Calculated properties

* Mg2MoIr5B2 (magnesium molybdenum iridium boride) (space group P4/mbm): r2SCAN quadrupole coupling size (Mo) 4.95 MHz, highest NQR line (Mo) 1.49 MHz, field gradient Vzz (B) 0.22 ×10²¹ V/m², highest NQR line (B) 0.111 MHz
* Gd2Zn(SO4)2(TeO3)2 (space group P-1): r2SCAN quadrupole coupling size (S) 3.05 MHz, highest NQR line (S) 1.63 MHz
* K2NaAsO4 (space group P2_1/m): r2SCAN quadrupole coupling size (As) 13.9 MHz, highest NQR line (As) 7.16 MHz
* Mg30ZnNiO32 (magnesium zinc nickel oxide) (space group P4/mmm): r2SCAN+U quadrupole coupling size (Ni) 0.407 MHz, highest NQR line (Ni) 0.203 MHz